Computed values

| compound | space group | method | result |
|---|---|---|---|
| Mo2WCrO12 | Imm2, no. 44 | GGA-PBEsol | conventional cell volume 441.5 Å³; number of formula units Z 2; volume per atom 13.80 Å³ |
| CuEuAs | P4/nmm, no. 129 | SevenNet-0 (machine-learned potential) | unit cell volume (Z = 2) 126.0 Å³; volume per atom 21.00 Å³ |
| RbZnPuSe3 | Cmcm | r²SCAN+rVV10 | volume of the conventional unit cell 698.2 Å³; number of formula units Z 4 |
| CsRbAuBr4 | Pmmm | GGA-PBEsol | unit cell volume 271.0 Å³; number of atoms in the cell 7 |
| NiPtGe2 | P21/m, no. 11 | GGA-PBEsol | unit-cell volume (8 atoms) 117.6 Å³ |
| Zr3Te4 | Pm, no. 6 | r²SCAN+D4 | unit cell volume 189.6 Å³; number of atoms in the cell 7 |
| GeC | P42/mnm | SOGGA11 | unit cell volume (8 atoms) 99.55 Å³ |
| zinc-blende GaSb | F-43m | r2SCAN meta-GGA | cell volume 230.7 Å³; number of atoms in the cell 8 |
| CuRuCo | P3m1, no. 156 | r2SCAN meta-GGA | volume of the conventional unit cell 73.20 Å³; number of atoms in the cell 6 |
| SrRh2S6 | P-31m | PET-OMAD-S (machine-learned potential) | volume of the unit cell 173.9 Å³; number of formula units Z 1 |
| CuAu2Mo | P4/mmm, no. 123 | EAM (force field) | unit cell volume (4 atoms) 63.99 Å³; volume per atom 16.00 Å³ |
| Te3SeO8 | C2 | HSE06 hybrid DFT | unit cell volume 363.3 Å³; number of formula units Z 2 |
| AuHf3N | Pm-3m, no. 221 | OFR2 | volume of the unit cell 82.72 Å³; number of atoms in the cell 5 |
| VMgP2O7 | P-1, no. 2 | r²SCAN+U | unit cell volume 242.7 Å³; number of atoms in the cell 22 |
| ordered Na1.5Li0.5CO3 | Cm, no. 8 | GGA-PBE | volume of the unit cell 290.4 Å³; number of atoms in the cell 24 |
| Ruddlesden–Popper Pb2Cs3Br7 | - | r²SCAN+rVV10 | volume of the unit cell 1012 Å³; number of formula units Z 2 |
| Pd2BaAs2 | P4/mmm, no. 123 | GGA-PBE | cell volume (Z = 1) 113.0 Å³ |
| GaLiS2 | I-42d, no. 122 | MACE-MPA-0 (machine-learned potential) | conventional cell volume 329.3 Å³; number of formula units Z 4; volume per atom 20.58 Å³ |
| wadeite-type K2Si4O9 | - | optB88-vdW | cell volume (Z = 2) 365.7 Å³; volume per atom 12.19 Å³ |
| MgZn2O3 | P3m1 | vdW-DF-cx | unit-cell volume (6 atoms) 72.45 Å³ |
| rutile-type NiF2 | - | SevenNet-0 (machine-learned potential) | unit cell volume (Z = 2) 68.86 Å³ |
| AlRhTa | Imma, no. 74 | MACE-MPA-0 (machine-learned potential) | unit cell volume (12 atoms) 184.5 Å³ |
| NiLuGe3 | Cmmm, no. 65 | r2SCAN meta-GGA | conventional cell volume 346.4 Å³; number of atoms in the cell 20 |
| RuZrBa2O6 | C2/m, no. 12 | GGA-PBE | unit-cell volume (20 atoms) 288.1 Å³; volume per atom 14.40 Å³ |
| MoOCl2 | C2/m | HSE06 hybrid DFT | cell volume (16 atoms) 357.0 Å³; volume per atom 22.31 Å³ |
| Be5Co3 | Cmmm, no. 65 | r2SCAN meta-GGA | conventional cell volume (16 atoms) 132.6 Å³; volume per atom 8.290 Å³ |
| Mg2SrH6 | P4/mmm, no. 123 | N12 | volume of the conventional unit cell (Z = 1) 110.2 Å³ |
| ordered Sn0.5Ge0.5 | Imm2, no. 44 | HSEsol | unit cell volume (16 atoms) 446.6 Å³ |
| luzonite-type In0.75Ga0.25As | P-43m, no. 215 | r2SCAN meta-GGA | cell volume 215.7 Å³; number of atoms in the cell 8 |
| BeBaS2 | I-42d, no. 122 | HSE06 hybrid DFT | unit cell volume 349.6 Å³; number of atoms in the cell 16 |
| ReWCaCsO8 | P3m1, no. 156 | r2SCAN meta-GGA | unit-cell volume (Z = 1) 259.9 Å³ |
| Ga3FeMn2 | P4/mmm, no. 123 | GGA-PBEsol | unit cell volume 75.71 Å³; number of formula units Z 1; volume per atom 12.62 Å³ |